Calculated properties

With r²SCAN, we obtain for tetragonal FePdPt6 intermetallic in P4/mmm (remark: metallic, and in good metals electrons carry most of the heat) a B/G of 2.98, a longitudinal sound velocity of 4.39 km/s, a speed of sound (transverse waves) of 2.11 km/s, a vm of 2.38 km/s, a Debye temperature θD of 288 K and a minimal lattice thermal conductivity (k_min) of 0.79 W/(m K).
Calculations on Rh2CuZn3 in Cmmm with r²SCAN (remark: metallic, and in good metals electrons carry most of the heat) yield a B/G of 2.37, a longitudinal sound velocity of 5.22 km/s, a speed of sound (transverse waves) of 2.71 km/s, a vm of 3.03 km/s, a Debye temperature θD of 384 K and a minimal lattice thermal conductivity (k_min) of 1.1 W/(m K).
With r²SCAN, we obtain for brannerite-type ZnV2O6 in C2/m a B/G of 1.62, a longitudinal sound velocity of 5.03 km/s, a speed of sound (transverse waves) of 2.93 km/s, a vm of 3.25 km/s, a Debye temperature θD of 433 K and a minimal lattice thermal conductivity (k_min) of 1.2 W/(m K).
With r²SCAN, we obtain for tetragonal La4Au intermetallic in I4/mmm (remark: metallic, and in good metals electrons carry most of the heat) a B/G of 1.90, a longitudinal sound velocity of 2.91 km/s, a speed of sound (transverse waves) of 1.62 km/s, a vm of 1.80 km/s, a Debye temperature θD of 166 K and a minimal lattice thermal conductivity (k_min) of 0.33 W/(m K). Experimentally, La4Au (amorphous, metallic glass) has a Debye temperature of 96 K.
With r²SCAN, we obtain for tetragonal Co8Pd intermetallic in I4/mmm (remark: metallic, and in good metals electrons carry most of the heat) a B/G of 2.07, a longitudinal sound velocity of 5.91 km/s, a speed of sound (transverse waves) of 3.21 km/s, a vm of 3.58 km/s, a Debye temperature θD of 474 K and a minimal lattice thermal conductivity (k_min) of 1.4 W/(m K).
Calculations on Pr3CCl5 in C2/c with r2SCAN+rVV10 yield a B/G of 2.33, a longitudinal sound velocity of 3.76 km/s, a speed of sound (transverse waves) of 1.97 km/s, a vm of 2.20 km/s, a Debye temperature θD of 221 K and a minimal lattice thermal conductivity (k_min) of 0.49 W/(m K).
Calculations on cubic Ba2AgSn intermetallic in Fm-3m with r²SCAN (remark: metallic, and in good metals electrons carry most of the heat) yield a B/G of 2.92, a longitudinal sound velocity of 2.69 km/s, a speed of sound (transverse waves) of 1.30 km/s, a vm of 1.46 km/s, a Debye temperature θD of 131 K and a minimal lattice thermal conductivity (k_min) of 0.27 W/(m K).
Calculations on monoclinic praseodymium copper sulfide PrCuS2 in P21/c with r²SCAN yield a B/G of 1.91, a longitudinal sound velocity of 4.92 km/s, a speed of sound (transverse waves) of 2.73 km/s, a vm of 3.04 km/s, a Debye temperature θD of 332 K and a minimal lattice thermal conductivity (k_min) of 0.78 W/(m K).
With r²SCAN, we obtain for hexagonal Ca3(BO3)As in P63/mmc a B/G of 1.45, a longitudinal sound velocity of 6.56 km/s, a speed of sound (transverse waves) of 3.93 km/s, a vm of 4.35 km/s, a Debye temperature θD of 505 K and a minimal lattice thermal conductivity (k_min) of 1.2 W/(m K).
With r²SCAN, we obtain for orthorhombic Sr2NiCuSn4 intermetallic in Amm2 (remark: metallic, and in good metals electrons carry most of the heat) a B/G of 1.84, a longitudinal sound velocity of 3.98 km/s, a speed of sound (transverse waves) of 2.23 km/s, a vm of 2.48 km/s, a Debye temperature θD of 253 K and a minimal lattice thermal conductivity (k_min) of 0.55 W/(m K).
With r²SCAN, we obtain for tetragonal V5FeRu2 intermetallic in I4/mmm (remark: metallic, and in good metals electrons carry most of the heat) a B/G of 2.04, a longitudinal sound velocity of 6.24 km/s, a speed of sound (transverse waves) of 3.40 km/s, a vm of 3.79 km/s, a Debye temperature θD of 480 K and a minimal lattice thermal conductivity (k_min) of 1.3 W/(m K).
With r²SCAN, we obtain for Ir2Al3 in P-3m1 (remark: metallic, and in good metals electrons carry most of the heat) a B/G of 2.44, a longitudinal sound velocity of 5.37 km/s, a speed of sound (transverse waves) of 2.77 km/s, a vm of 3.10 km/s, a Debye temperature θD of 370 K and a minimal lattice thermal conductivity (k_min) of 0.98 W/(m K).
With r²SCAN, we obtain for Ta4Ru5Zn in P4/mmm (remark: metallic, and in good metals electrons carry most of the heat) a B/G of 3.38, a longitudinal sound velocity of 4.93 km/s, a speed of sound (transverse waves) of 2.27 km/s, a vm of 2.56 km/s, a Debye temperature θD of 307 K and a minimal lattice thermal conductivity (k_min) of 0.86 W/(m K).
With r²SCAN, we obtain for hexagonal Ba2Sr3InAl5 intermetallic in P-6m2 (remark: metallic, and in good metals electrons carry most of the heat) a B/G of 1.84, a longitudinal sound velocity of 3.75 km/s, a speed of sound (transverse waves) of 2.10 km/s, a vm of 2.34 km/s, a Debye temperature θD of 222 K and a minimal lattice thermal conductivity (k_min) of 0.45 W/(m K).
Calculations on La2Pt2O5 in P42/m with r²SCAN yield a B/G of 2.55, a longitudinal sound velocity of 4.83 km/s, a speed of sound (transverse waves) of 2.45 km/s, a vm of 2.75 km/s, a Debye temperature θD of 338 K and a minimal lattice thermal conductivity (k_min) of 0.92 W/(m K).
With r²SCAN, we obtain for cubic erbium titanium oxide Er2Ti2O7 in Fd-3m a B/G of 1.85, a longitudinal sound velocity of 7.13 km/s, a speed of sound (transverse waves) of 4.00 km/s, a vm of 4.45 km/s, a Debye temperature θD of 588 K and a minimal lattice thermal conductivity (k_min) of 1.7 W/(m K).
Calculations on hexagonal BaYZn3GaO7 in P63mc with r²SCAN yield a B/G of 2.84, a longitudinal sound velocity of 5.82 km/s, a speed of sound (transverse waves) of 2.85 km/s, a vm of 3.20 km/s, a Debye temperature θD of 397 K and a minimal lattice thermal conductivity (k_min) of 1.1 W/(m K).
With r²SCAN, we obtain for cubic copper vanadium sulfide CuV2S4 in F-43m a B/G of 2.42, a longitudinal sound velocity of 6.22 km/s, a speed of sound (transverse waves) of 3.21 km/s, a vm of 3.59 km/s, a Debye temperature θD of 416 K and a minimal lattice thermal conductivity (k_min) of 1.1 W/(m K).
Calculations on monoclinic silver sulfide AgS4 in C2/m with r2SCAN+rVV10 (remark: metallic, and in good metals electrons carry most of the heat) yield a B/G of 2.20, a longitudinal sound velocity of 3.79 km/s, a speed of sound (transverse waves) of 2.02 km/s, a vm of 2.26 km/s, a Debye temperature θD of 234 K and a minimal lattice thermal conductivity (k_min) of 0.53 W/(m K).
Calculations on orthorhombic scandium nickel arsenide Sc2NiAs in Amm2 with r²SCAN (remark: metallic, and in good metals electrons carry most of the heat) yield a B/G of 1.68, a longitudinal sound velocity of 6.13 km/s, a speed of sound (transverse waves) of 3.53 km/s, a vm of 3.92 km/s, a Debye temperature θD of 449 K and a minimal lattice thermal conductivity (k_min) of 1.1 W/(m K).
Calculations on trigonal barium indium molybdenum fluoride BaInMoF6 in P-3 with r2SCAN+U yield a B/G of 2.58, a longitudinal sound velocity of 3.07 km/s, a speed of sound (transverse waves) of 1.55 km/s, a vm of 1.74 km/s, a Debye temperature θD of 199 K and a minimal lattice thermal conductivity (k_min) of 0.51 W/(m K).
With r²SCAN, we obtain for rhombohedral Ba6RhPtAu2 intermetallic in R3 (remark: metallic, and in good metals electrons carry most of the heat) a B/G of 2.71, a longitudinal sound velocity of 2.46 km/s, a speed of sound (transverse waves) of 1.22 km/s, a vm of 1.37 km/s, a Debye temperature θD of 119 K and a minimal lattice thermal conductivity (k_min) of 0.23 W/(m K).
With r²SCAN, we obtain for CaCu2Al2 in I4/mmm (remark: metallic, and in good metals electrons carry most of the heat) a B/G of 2.10, a longitudinal sound velocity of 5.55 km/s, a speed of sound (transverse waves) of 2.99 km/s, a vm of 3.34 km/s, a Debye temperature θD of 382 K and a minimal lattice thermal conductivity (k_min) of 0.95 W/(m K).
With r²SCAN, we obtain for rhombohedral barium palladium silver boride Ba2Pd6AgB in R-3m (remark: metallic, and in good metals electrons carry most of the heat) a B/G of 2.82, a longitudinal sound velocity of 3.78 km/s, a speed of sound (transverse waves) of 1.85 km/s, a vm of 2.08 km/s, a Debye temperature θD of 228 K and a minimal lattice thermal conductivity (k_min) of 0.56 W/(m K).
Calculations on LaCu2SnN in Cmcm with r²SCAN (remark: metallic, and in good metals electrons carry most of the heat) yield a B/G of 2.37, a longitudinal sound velocity of 4.54 km/s, a speed of sound (transverse waves) of 2.36 km/s, a vm of 2.64 km/s, a Debye temperature θD of 302 K and a minimal lattice thermal conductivity (k_min) of 0.76 W/(m K).
Calculations on tetragonal LaTiPO in P4/nmm with r²SCAN (remark: metallic, and in good metals electrons carry most of the heat) yield a B/G of 2.09, a longitudinal sound velocity of 5.33 km/s, a speed of sound (transverse waves) of 2.88 km/s, a vm of 3.21 km/s, a Debye temperature θD of 359 K and a minimal lattice thermal conductivity (k_min) of 0.87 W/(m K).
With r²SCAN, we obtain for Zr2Ta3Ru in P63/mmc (remark: metallic, and in good metals electrons carry most of the heat) a B/G of 2.38, a longitudinal sound velocity of 4.85 km/s, a speed of sound (transverse waves) of 2.52 km/s, a vm of 2.82 km/s, a Debye temperature θD of 313 K and a minimal lattice thermal conductivity (k_min) of 0.77 W/(m K).
With r2SCAN+U, we obtain for trigonal calcium zinc vanadium fluoride CaZnVF6 in P-31c a B/G of 2.75, a longitudinal sound velocity of 5.68 km/s, a speed of sound (transverse waves) of 2.81 km/s, a vm of 3.15 km/s, a Debye temperature θD of 397 K and a minimal lattice thermal conductivity (k_min) of 1.1 W/(m K).
Calculations on monoclinic zirconium copper silicide Zr2CuSi2 in C2/m with r²SCAN (remark: metallic, and in good metals electrons carry most of the heat) yield a B/G of 1.56, a longitudinal sound velocity of 6.80 km/s, a speed of sound (transverse waves) of 3.99 km/s, a vm of 4.43 km/s, a Debye temperature θD of 519 K and a minimal lattice thermal conductivity (k_min) of 1.3 W/(m K).
Calculations on HfCrFeAl in F-43m with r²SCAN yield a B/G of 1.31, a longitudinal sound velocity of 5.48 km/s, a speed of sound (transverse waves) of 3.37 km/s, a vm of 3.72 km/s, a Debye temperature θD of 452 K and a minimal lattice thermal conductivity (k_min) of 1.1 W/(m K).
Calculations on rhombohedral magnesium gold fluoride MgAuF6 in R-3 with r²SCAN yield a B/G of 1.35, a longitudinal sound velocity of 3.52 km/s, a speed of sound (transverse waves) of 2.15 km/s, a vm of 2.37 km/s, a Debye temperature θD of 303 K and a minimal lattice thermal conductivity (k_min) of 0.80 W/(m K).
Calculations on tetragonal MgZn8 intermetallic in I4/mmm with r²SCAN (remark: metallic, and in good metals electrons carry most of the heat) yield a B/G of 6.78, a longitudinal sound velocity of 3.74 km/s, a speed of sound (transverse waves) of 1.31 km/s, a vm of 1.49 km/s, a Debye temperature θD of 181 K and a minimal lattice thermal conductivity (k_min) of 0.59 W/(m K).